DFT results

| Crystal | Symmetry | Case | Theory | Remark | ω_max(Γ) [cm^-1] |
|---|---|---|---|---|---|
| Cu₈Ti₃ | No. 12 | - | EAM (force field) | without LO-TO splitting | 300 |
| Ba₃GeS₄O | No. 160 | - | r²SCAN | without LO-TO splitting | 680 |
| ZnGaAsO | Pca21 | - | SevenNet-l3i5 (machine-learned potential) | without LO-TO splitting | 401 |
| ordered Ga₀.₅Al₀.₅BN₂ | No. 8 | - | PET-MAD-S 1.6 (machine-learned potential) | without LO-TO splitting | 973 |
| ordered In₀.₆Al₀.₄P | No. 119 | biaxially strained by +1% in the (001) plane | r²SCAN | without LO-TO splitting | 423 |
| Ba₃Zn₂Pb₂Ge₂ | No. 8 | - | MACE-MPA-0 (machine-learned potential) | without LO-TO splitting | 184 |
| apatite-type Ba₅V₃O₁₂F | - | - | r²SCAN | without LO-TO splitting | 885 |
| C2N4O4S3 | C2/c | at 1.5 GPa | r2SCAN+D3(BJ) | without LO-TO splitting | 1563 |
| SrLaCuS₃ | No. 62 | - | r²SCAN | without LO-TO splitting | 299 |
| Pb₂HfGeN₄ | No. 8 | same cell size and shape as Sn₂HfGeN₄ | SevenNet-0 (machine-learned potential) | without LO-TO splitting | 757 |
| Mg₃Hg₃Se₅Te | No. 12 | - | MACE-MPA-0 (machine-learned potential) | without LO-TO splitting | 207 |
| Ni₃Sn₂Pb | No. 155 | - | GGA-PBEsol | without LO-TO splitting | 256 |
| RbLi₂SbBr₆ | No. 148 | biaxially strained by +1.6% in the (0001) plane | HSE | without LO-TO splitting | 248 |
| ZrV₃N₄ | No. 139 | - | PET-MAD-S 1.6 (machine-learned potential) | without LO-TO splitting | 634 |
| GaAl₃N₃P | No. 8 | biaxially strained by -3% in the (010) plane | PET-MAD-S 1.6 (machine-learned potential) | without LO-TO splitting | 698 |
| ordered In₀.₆Al₀.₄P₀.₄Sb₀.₆ | No. 160 | uniaxial strain ε = +3% along [11̄00] | N12 | without LO-TO splitting | 424 |